compound, symmetry, method, result
HBO2, "P41, No. 76", r²SCAN+rVV10, volume of the unit cell (Z = 4) 105.6 Å³; volume per atom 6.600 Å³
V2CuGa, "P21/m, No. 11", PET-MAD-S 1.6 (machine-learned potential), volume of the unit cell 105.9 Å³; number of atoms in the cell 8